Computed values

formula & space group & theory & field gradient Vzz (Pd) [×10²¹ V/m²] & field gradient's asymmetry (Pd) & quadrupole coupling size (Pd) [MHz] & highest NQR line (Pd) [MHz] \\
\hline
PdZn2Al6 & Immm & r²SCAN & 0.80 & 0.54 & 12.8 & 3.65 \\